Computed values

Formula, Space group, Method, "abs. cross section per particle volume (small sphere in water, 400–700 nm) [μm²/μm³]", "abs. cross section per particle volume (small sphere in water, 700–1350 nm) [μm²/μm³]"
AgZn₃Ga, Cmcm, r2SCAN, 6.7, 2.8